Computed values

compound & space group & system & functional & result \\
\hline
ZnRhTe & F-43m, #216 & fixed MnRhTe cell & PBEsol+DMFT & electronic heat capacity coefficient γ 3.255 mJ/(mol K²) \\
CaMgSnO$_{4}$ & Imma, #74 & - & DFT-r2SCAN & vibrational entropy (50 K) 6.3 J/(mol K); vibrational entropy (100 K) 25.9 J/(mol K); vibrational entropy (200 K) 78.4 J/(mol K); vibrational entropy (298 K) 127.4 J/(mol K); vibrational entropy (600 K) 233.1 J/(mol K); vibrational entropy (1000 K) 318.5 J/(mol K) \\
Sc$_{2}$Co$_{2}$Si$_{2}$C & C2/m, #12 & - & DFT-r2SCAN & energy above hull 30 meV/atom; cohesive energy 5.58 eV/atom; states at Fermi level 0.56 per eV per atom; unenhanced Sommerfeld coefficient 9.17 mJ/(mol K²); density 4.86 g/cm³ \\
NbPO5 & C2221 & - & r2SCAN, harmonic, at constant volume & harmonic heat capacity at 298 K by r2SCAN 111.3 J/(mol K) \\